When Rh5Ir in No. 38 is calculated with DFT (r2SCAN), the volume-normalized absorption cross section of a small nanosphere in water (400–700 nm) is 6.7 μm²/μm³ and the volume-normalized absorption cross section of a small nanosphere in water (700–1350 nm) is 1.9 μm²/μm³.